Computed values

Within N12, TlCu2Bi (space group Pmmn) is found to have a unit cell volume (Z = 2) of 163.9 Å³.

SnCdSc (space group Cmmm) was studied in r2SCAN, where its unit cell volume (12 atoms) equals 265.3 Å³.